First-principles data

Task: estimate the HSE06 result for SrSiN2 (P2_1/c).
Answer: electronic contribution to the dielectric constant 4.27, n 2.07, optical anisotropy Δn 0.047, sub-bandgap reflectance 0.121 and high-frequency polarizability α_∞ 6.86 Å³ per formula unit

Q: What does r2SCAN give for Li2B6O9F2 (Cc)?
A: The electronic contribution to the dielectric constant is 2.26, the ionic dielectric constant ε_ion is 2.46, the n is 1.50, the optical anisotropy Δn is 0.061, the sub-bandgap reflectance is 0.041 and the high-frequency polarizability α_∞ is 13.8 Å³ per formula unit.

Task: estimate the HSE06 result for Ba3LaInS6 (R-3c).
Answer: electronic contribution to the dielectric constant 5.26, n 2.29, optical anisotropy Δn 0.102, sub-bandgap reflectance 0.154 and high-frequency polarizability α_∞ 42.2 Å³ per formula unit

Q: What does HSE06 give for RbPrS2 (R-3m)?
A: The electronic contribution to the dielectric constant is 4.37, the n is 2.09, the optical anisotropy Δn is 0.226, the sub-bandgap reflectance is 0.124 and the high-frequency polarizability α_∞ is 14.9 Å³ per formula unit.

Task: estimate the r2SCAN result for Na2BaSi2O6 (P2_1).
Answer: electronic contribution to the dielectric constant 2.61, ionic dielectric constant ε_ion 5.54, n 1.62, optical anisotropy Δn 0.020, sub-bandgap reflectance 0.055 and high-frequency polarizability α_∞ 12.9 Å³ per formula unit

Measurements on Al2TiO5 (Cmcm) find a refractive index of 2.06 (at 589 nm, greatest principal value).
Task: estimate the r2SCAN result for Al2TiO5 (Cmc21).
Answer: electronic contribution to the dielectric constant 3.85, ionic dielectric constant ε_ion 10.7, n 1.96, optical anisotropy Δn 0.083, sub-bandgap reflectance 0.106 and high-frequency polarizability α_∞ 9.49 Å³ per formula unit

Task: estimate the HSE06 result for Ba3Gd4O9 (R32).
Answer: electronic contribution to the dielectric constant 3.78, n 1.94, optical anisotropy Δn 0.013, sub-bandgap reflectance 0.103 and high-frequency polarizability α_∞ 32.5 Å³ per formula unit

Task: estimate the r2SCAN+U and HSE06 result for Li5VO(PO4)2 (Ibam) (remark: has imaginary modes).
Answer: electronic contribution to the dielectric constant 2.93, n 1.71, optical anisotropy Δn 0.146, sub-bandgap reflectance 0.069, high-frequency polarizability α_∞ 15.5 Å³ per formula unit and maximum polar-mode LO frequency ω_LO 1137 cm⁻¹

Experiment gives Ca2Nb2O7 (P21) a refractive index of 2.17 (single crystal, greatest principal value).
Q: What does HSE06 give for Ca2Nb2O7 (calcium pyroniobate) (Cmc2_1)?
A: The electronic contribution to the dielectric constant is 4.10, the n is 2.03, the optical anisotropy Δn is 0.080, the sub-bandgap reflectance is 0.115 and the high-frequency polarizability α_∞ is 17.4 Å³ per formula unit.

Task: estimate the HSE06 result for hexagonal barium aluminate (P6_3).
Answer: electronic contribution to the dielectric constant 2.78, n 1.67, optical anisotropy Δn 0.001, sub-bandgap reflectance 0.062 and high-frequency polarizability α_∞ 9.24 Å³ per formula unit

Q: What does HSE06 give for YGeF7 (P2_1/c)?
A: The electronic contribution to the dielectric constant is 2.13, the n is 1.46, the optical anisotropy Δn is 0.007, the sub-bandgap reflectance is 0.035 and the high-frequency polarizability α_∞ is 7.66 Å³ per formula unit.

Q: What does HSE06 give for GaRuSbO6 (P4_2nm)?
A: The electronic contribution to the dielectric constant is 5.23, the n is 2.29, the optical anisotropy Δn is 0.200, the sub-bandgap reflectance is 0.153 and the high-frequency polarizability α_∞ is 13.5 Å³ per formula unit.

Task: estimate the HSE06 result for Na8SnSi6O18 (R-3m).
Answer: electronic contribution to the dielectric constant 2.49, n 1.58, optical anisotropy Δn 0.002, sub-bandgap reflectance 0.050 and high-frequency polarizability α_∞ 31.3 Å³ per formula unit

Task: estimate the r2SCAN result for Ag2MgGeS4 (Pmn2_1).
Answer: electronic contribution to the dielectric constant 5.60, ionic dielectric constant ε_ion 2.36, n 2.37, optical anisotropy Δn 0.114, sub-bandgap reflectance 0.165 and high-frequency polarizability α_∞ 25.8 Å³ per formula unit